| compound | symmetry | theory | result |
|---|---|---|---|
| Cs₂Cd₃Te₄ | Ibam, no. 72 | PBEsol | unit-cell volume (36 atoms) 1343 Å³ |
| SrPbScOsO₆ | Cm, no. 8 | r2SCAN | conventional cell volume 257.8 Å³; number of atoms in the cell 20 |
| Se (selenium) | C2, no. 5 | PBE | unit-cell volume (6 atoms) 179.2 Å³ |
| Fr3Ca2At2Br5 | I4/mmm | r2SCAN+rVV10 | volume of the unit cell (Z = 2) 1000 Å³ |